half-Heusler MgCuSb (-1.5% biaxial strain in the (001) plane) was studied in DFT-PBEsol, where its lowest optical phonon at the zone centre (negative if imaginary) equals 166.0 cm⁻¹.
Within SG4, Pt₆CuSb in Fm3̄m is found to have a lowest optical phonon at the zone centre (negative if imaginary) of 32.04 cm⁻¹.
double perovskite strontium aluminum tantalate (+3% biaxial strain in the (110) plane, other dimensions held) was studied in DFT-PBEsol, where its lowest optical phonon at the zone centre (negative if imaginary) equals -33.99 cm⁻¹, its mean electronic relative permittivity equals 4.384 and its long-wavelength refractive index (mean over directions) equals 2.094.
Within hybrid DFT (HSE06), Ni₃Zn₂Al in Cmmm is found to have a lowest optical phonon at the zone centre (negative if imaginary) of 141.9 cm⁻¹.